{"compound": "SrY4Si3O13", "space_group": "P63", "method": "r²SCAN", "formation energy [eV per atom]": -3.57}
{"compound": "MgHf2Zr", "space_group": "P4/mmm", "method": "r²SCAN", "width of the hyperbolic region [eV]": 0.00, "average interband ε₂ between 800 and 2500 nm": 44}